NaInP2 (space group P-421m), bands: hse06, direction: fastest, kelvin: 300, field: 100, length: 50, deformation: 0.5; ensemble Monte Carlo (on r²SCAN's valleys corrected by HSE06, with an input set by hand) (remark: with an input chosen by hand); longitudinal electron mobility (∥ E, Monte Carlo) 230 cm2/V·s
PtS2 (space group P-3m1), bands: hse06, direction: fastest, kelvin: 300, field: 100, length: 50, screening: 0.058; ensemble Monte Carlo (on r²SCAN's valleys corrected by HSE06, with an input set by hand) (remark: with an input chosen by hand, with couplings borrowed from higher states); longitudinal electron mobility (∥ E, Monte Carlo) 130 cm2/V·s
Ga2TeS2 (space group No. 109), bands: hse06, direction: fastest, kelvin: 300, field: 100, length: 50, height: 0.5; ensemble Monte Carlo (on r²SCAN's valleys corrected by HSE06, with an input set by hand) (remark: with an input chosen by hand); longitudinal electron mobility (∥ E, Monte Carlo) 85 cm2/V·s